DFT results

RPA+ on r2SCAN's orbitals run on orthorhombic yttrium fluoride, H_{i} migration, singly positive (remark: this method missed its lab check) finished: migration barrier in the (0 1 0) plane = 0.38 eV
DFT-r2SCAN run on polar orthorhombic hafnium oxide (Pca21), Ti_{i} migration, doubly positive, unpaired electrons: 2 (remark: r2SCAN's barrier changed by +0.40 eV from the smaller supercell to the larger, so it may not be converged in the cell's size; If the spin changes on the way, to 0 unpaired electrons, the barrier in r2SCAN could be as low as 2.57 eV) finished: barrier to migration in the [0 0 1] direction = 2.77 eV, upper-bound migration energy E_m parallel to the (0 1 0) plane = 3.11 eV, three-dimensional diffusion barrier (upper limit) = 3.32 eV
RPA+ on r2SCAN's orbitals run on aluminum nitride, Cr_{i} migration, triply positive, unpaired electrons: 3 (remark: this method missed its lab check) finished: migration barrier in the (0 0 1) plane = 2.47 eV
DFT-r2SCAN run on bixbyite yttrium oxide (Ia-3), vacancy-mediated Ga diffusion on the Y sublattice, triply negative finished: barrier to long-range migration in three dimensions = 2.27 eV, maximum E_saddle among steps that move the dopant = 1.59 eV
r2SCAN on a learned potential's paths run on cobalt tantalum selenide (CoTa8Se8) (Pnma), Va_{Se} migration, path: the easiest finished: migration barrier E_m = 2.14 eV
DFT-r2SCAN run on rutile germanium dioxide, Ar_{i} migration, net charge 0 (remark: this method missed its lab check) finished: ΔE_m ([0 0 1] direction) = 0.20 eV
r2SCAN on a learned potential's paths run on lanthanum rhodium zinc boride (LaRh2Zn2B) (P4/mmm), Va_{B} migration, path: the easiest finished: migration barrier E_m = 2.19 eV
DFT-r2SCAN run on indium phosphide, K_{i} migration, singly positive finished: E_mig for diffusion in three dimensions = 1.29 eV
DFT-HSE06 run on SiC, Sn migration by the vacancy mechanism, 4H, on Si's site, paired with a vacancy of Si, charge -2, unpaired electrons: 2 (remark: this method missed its lab check) finished: migration barrier in the (0 0 1) plane = 2.95 eV
RPA+ on r2SCAN's orbitals run on ZnO, C migration by the interstitial mechanism, wurtzite, charge +2 (remark: this method missed its lab check) finished: migration barrier in the (0 0 1) plane = 1.00 eV
DFT-HSE06 run on LaAlO3 (R-3c), Na migration by the interstitial mechanism, rhombohedral, charge +1 finished: barrier to long-range migration in three dimensions = 1.11 eV
RPA+ on HSE06's orbitals run on zinc telluride, Ru_{i} migration, net charge 0, unpaired electrons: 2 (remark: The search reached its limit of time before it had tried every likely hop, so a lower path is likelier than usual; this method missed its lab check) finished: E_mig for diffusion in three dimensions = 0.78 eV
RPA+ on HSE06's orbitals run on SiO2, He migration by the interstitial mechanism, α-quartz, charge 0 (remark: this method missed its lab check) finished: ΔE_m ([0 0 1] direction) = 0.27 eV
DFT-r2SCAN run on HfSiO4 (I41/amd), As migration by the interstitial mechanism, zircon-type, charge +3 finished: barrier to long-range migration in three dimensions = 1.43 eV
CCSD(T) embedded in RPA+ run on aluminum arsenide, O_{i} migration, net charge 0 (remark: The program warned of excitonic_instability at the lowest form or on the highest hop, so an electronic state may not be the lowest; The region's orbitals weren't clearly set apart from the rest in both structures, so the two regions may not be alike) finished: E_mig for diffusion in three dimensions = 1.48 eV